DFT results

| compound | space group | system | method | remark | result |
|---|---|---|---|---|---|
| orthorhombic LiY(CN2)2 | Pbcn | conduction electrons | r2SCAN + spin-orbit coupling | - | thermopower S with 1e+18 carriers/cm³ at 900 K -799 μV K⁻¹; thermopower S with 1e+19 carriers/cm³ at 900 K -600 μV K⁻¹; thermopower S with 1e+20 carriers/cm³ at 900 K -403 μV K⁻¹; thermopower S with 1e+21 carriers/cm³ at 900 K -209 μV K⁻¹ |
| tetragonal Eu5Pb3 | I4/mcm | - | r²SCAN | - | 5d-projected local density of states at the Fermi level per eV per europium atom 0.44; 4f-projected local density of states at the Fermi level per eV per europium atom 1.35; 6s-projected local density of states at the Fermi level per eV per lead atom 0.012; 6p-projected local density of states at the Fermi level per eV per lead atom 0.86 |
| orthorhombic Sr2ZnS3 | Pnma | at a temperature of 600 K | r²SCAN | - | cubic anharmonic force as a percentage of the harmonic force at classical thermal displacements 29; percentage contribution of four-phonon processes to the scattering of heat-carrying phonons 13; coherence contribution to lattice thermal conductivity in percent 23 |
| beta-KrF2 | P42/mnm | at 0.5 GPa | r2SCAN+rVV10 | - | min. optical phonon freq. at Γ (imag. as negative) 34.97 cm-1 |
| tetragonal Ca2Pd3AuSn4 | P-4m2 | recoil-free γ-ray resonance absorption by tin-119 | r²SCAN | - | average isomer shift relative to CaSnO3 or SnO2 1.81 mm/s |
| cubic Sn6SiO8 | F-43m | - | r²SCAN | - | energy offset between the first and second valence bands 0.00 eV |
| orthorhombic Sc3Co | Immm | - | r²SCAN | - | interband imaginary permittivity ε″ at 0.5 eV 32; interband imaginary permittivity ε″ at 0.75 eV 24; interband imaginary permittivity ε″ at 1 eV 19; interband imaginary permittivity ε″ at 1.25 eV 18; interband imaginary permittivity ε″ at 1.5 eV 18; interband imaginary permittivity ε″ at 2 eV 17 |
| ZnInAsTe | R3m | Zn vacancy | DD-RSH-CAM | further charges may be stable | (+2/-2) transition level above the valence band 0.23 eV; (+2/-2) transition level below the conduction band 0.98 eV |
| CuAlS2(110) (I-42d) on an In4Sn3O12(001) (P-1) substrate | - | - | r2SCAN+rVV10 | - | work of separation 1.33 J/m²; minimum distance across the interface d_min 1.75 Å; dipole-induced potential shift at the interface 0.447 eV |
| hexagonal MoRu7 | P-6m2 | - | r²SCAN | - | superconducting transition temperature for μ* = 0.10 4.1 K; superconducting transition temperature for μ* = 0.16 1.4 K |
| trigonal Tl2Pb2Ge2O7 | P-3m1 | - | r²SCAN | - | abs(CQ) for Ge 42.6 MHz; highest nuclear quadrupole resonance frequency of germanium 7.10 MHz |
| rhombohedral SnClF3 | R-3 | - | HSE06 | - | calculated minimum direct energy gap 3.94 eV; calculated band gap with SOC 3.79 eV; calculated Eg^dir (with SOC) 3.90 eV |
| LuUF6 | Fm-3m | - | r2SCAN+U | - | calculated bandgap energy 1.55 eV |
| MgCd2SeSTe | Cm | - | PBEsol | - | min. optical phonon freq. at Γ (imag. as negative) 43.60 cm-1 |
| spinel MgV2O4 | Fd-3m | -0.8% uniaxial strain along [001] | PBEsol | not the ground state | min. optical phonon freq. at Γ (imag. as negative) -50.20 cm-1 |
| L12 NbCo3 | Pm-3m | - | r²SCAN | - | DOS at EF 0.67 per eV per atom |
| orthorhombic MnP3O9 | Pccn | - | r2SCAN+U | has imaginary modes; without LO-TO splitting | highest Γ-point phonon frequency 1331 cm-1 |
| trigonal PtSn4Te2 | P-3m1 | - | r²SCAN | - | enthalpy of formation -0.20 eV atom⁻¹ |
| Na3BiPu2S6 | C2/m | - | r²SCAN | - | a-axis electron effective mass 9.4 m0; electron effective mass along b 22 m0 |
| Tl3V5O14 | P31m | - | r²SCAN | signs depend on the cell's orientation | piezoelectric charge constant (d11) -3.9 pC/N; piezoelectric charge constant (d15) 42.5 pC/N; piezoelectric charge constant (d31) -0.1 pC/N; piezoelectric charge constant (d33) 14.5 pC/N |
| triclinic C38H30N2O2 | P-1 | - | r2SCAN+rVV10 | - | atomic volume 9.4 Å³/atom |
| amorphous 76.5SiO2-19.1B2O3-4.3Al2O3 (mol%) | - | - | r2SCAN+rVV10 | a learned potential made the glass | Cahill minimum lattice thermal conductivity at 300 K 1.0 W/(m K); κ_min (Cahill-Pohl, high-T limit) 1.1 W/(m K); longitudinal sound velocity 5.41 km/s; shear wave velocity 3.22 km/s |
| amorphous 77Al2O3-12Y2O3-11K2O (mol%) | - | - | r2SCAN+rVV10 | a learned potential made the glass; this method failed its lab check; its conductivities tend to be low | Allen–Feldman thermal conductivity κAF at T = 600 K 1.28 W/(m K) |
| triclinic Bi2MnCrO6 | P1 | - | r2SCAN+U | - | dNN(Mn–O) 1.92 Å; dNN(Cr–O) 1.96 Å; dNN(Bi–O) 2.24 Å |